First-principles data

orthorhombic dicobalt nitride (Co<sub>2</sub>N) (Pnnm) by r²SCAN => unit-cell volume (Z = 2) 54.96 Å³, volume per atom 9.160 Å³
TaCrC (P3m1) by AM05 => volume of the conventional unit cell 34.71 Å³, number of formula units Z 1
body-centered cubic niobium by LDA => unit cell volume 34.29 Å³, number of atoms in the cell 2
beta-PtO2 (Pnnm) by PET-OMat-S (machine-learned potential) => unit cell volume (Z = 2) 66.18 Å³
tetragonal V<sub>2</sub>LaSi<sub>2</sub>C (P4/mmm) by r²SCAN => unit cell volume 92.69 Å³, number of formula units Z 1
tetragonal Sn<sub>2</sub>PbCaO<sub>6</sub> (P4/mmm) by PBEsol => unit-cell volume 131.9 Å³, number of atoms in the cell 10
tetragonal ReSrSi (P4/nmm) by PET-OMat-S (machine-learned potential) => volume of the conventional unit cell 147.3 Å³, number of formula units Z 2
CoP (Pnma) by r2SCAN, at 300 K with vibrations => cell volume (8 atoms) 91.52 Å³
monoclinic Cd<sub>2</sub>Hg<sub>6</sub>SeS<sub>3</sub>Te<sub>4</sub> (Pm) by PBEsol => unit cell volume 484.0 Å³, number of formula units Z 1
orthorhombic NiCo<sub>4</sub>Fe<sub>3</sub> (Amm2) by PBEsol => unit-cell volume 171.2 Å³, number of formula units Z 2
EuGd2O4 (Cmcm) by PBE => cell volume V 431.2 Å³, number of atoms in the cell 28
trigonal SnGeHfO<sub>6</sub> (P312) by MACE-MPA-0+D3(BJ) (machine-learned potential) => unit cell volume 101.4 Å³, number of formula units Z 1, volume per atom 11.26 Å³
monoclinic PbLaO<sub>2</sub>Cl (P2<sub>1</sub>/m) by PBEsol => unit cell volume 220.7 Å³, number of atoms in the cell 10
hexagonal Fe<sub>13</sub>Tm<sub>3</sub>C<sub>2</sub> (P6/mmm) by PBE => volume of the conventional unit cell 233.1 Å³, number of atoms in the cell 18, volume per atom 12.95 Å³
cubic Mg<sub>4</sub>Se<sub>3</sub>O (Pm-3m) by r²SCAN => unit cell volume 144.3 Å³, number of atoms in the cell 8, volume per atom 18.04 Å³
orthorhombic Cu<sub>2</sub>BaSi (Pmmn) by PBEsol => cell volume 163.5 Å³, number of atoms in the cell 8, volume per atom 20.44 Å³